Calculations on Pd₂CuAl [Pmmm] with HSE06 yield a conventional cell volume of 54.86 Å³ and a number of formula units Z of 1.

Calculations on CoRu₂Sb [P4/mmm] with PBEsol (remark: not the ground state) yield a volume of the unit cell of 56.69 Å³, a number of atoms in the cell of 4 and a volume per atom of 14.17 Å³.